Calculations on a Re atom occupying a Sb lattice site (Re_Sb) in rhombohedral SnSb2Te4 (space group #166) (1 of 8 replaced) with rMS-RPBEl (remark: doubtful: it includes the strain energy of another functional's geometry) yield a substitution energy of 2.03 eV. With r2SCAN with HSE06 band edges, we obtain for a TiRu contact to β-Ga2O3(100) (remark: this method failed its lab check) an electron barrier of -0.01 eV and a hole barrier of 4.19 eV. Calculations on tetragonal Sr2ScO4 (space group #139) with r2SCAN yield a Curie temperature of 214 K, a mean field temperature of 303 K, a Curie Weiss temperature of 292 K and a magnon bandwidth of 1090 meV. With r2SCAN and HSE06, we obtain for monoclinic Bi2MgRuO6 (space group #14) an electronic permittivity of 6.37, an ionic permittivity of 33.5, a refractive index of 2.52, a birefringence of 0.175, a reflectance below the gap of 0.187 and an electronic polarisability of 19.0 Å³ per formula unit.